Calculated properties

## Te5S (C2, monoclinic)
r2SCAN+rVV10 results
cell volume: 387.2 Å³
number of atoms in the cell: 12
volume per atom: 32.27 Å³

## Ag2HgPbSTe3 (Cm, monoclinic)
PBEsol results
cell volume (16 atoms): 498.2 Å³

## KSrZrNbO6 (P4_2/mmc, tetragonal)
r2SCAN results
cell volume: 271.5 Å³
number of formula units Z: 2

## HfW2C2 (C2/m)
PBEsol results
cell volume (Z = 2): 121.5 Å³

## HfCuAuIn (F-43m, cubic)
r2SCAN results
cell volume: 283.2 Å³
number of atoms in the cell: 16
volume per atom: 17.70 Å³

## delafossite YCuO2 (R-3m, rhombohedral)
r2SCAN results
cell volume (hexagonal axes, Z = 3): 184.0 Å³

## Ca3Fe4Ge4 (I-42m, tetragonal)
PBE results
cell volume: 405.5 Å³
number of atoms in the cell: 22

## Y5In3O12 (P1, triclinic)
r2SCAN+D3(BJ) results
cell volume: 264.1 Å³
number of formula units Z: 1

## V6Al2C (Immm, orthorhombic)
PBEsol results
cell volume: 228.3 Å³
number of formula units Z: 2

## LiTlO (Pmmn, orthorhombic)
rev-vdW-DF2 results
cell volume: 101.4 Å³
number of atoms in the cell: 6

## Ba5YC6 (C2/m, monoclinic)
PBEsol results
cell volume (Z = 2): 536.9 Å³

## HfIrSn (Pnma, orthorhombic)
r2SCAN results
cell volume: 231.8 Å³
number of atoms in the cell: 12

## NaSm(CO3)2 (R-3)
r2SCAN results
cell volume (hexagonal axes, 30 atoms): 371.1 Å³

## CaNb2O6 (C2/m, monoclinic)
HSE06 results
cell volume (18 atoms): 247.9 Å³

## Ta6NbWC4N4 (Fmm2, orthorhombic)
PET-OMat-S (machine-learned potential) results
cell volume: 713.3 Å³
number of formula units Z: 4

## PtZnGe2 (P-3m1, trigonal)
PBE results
cell volume: 74.71 Å³
number of formula units Z: 1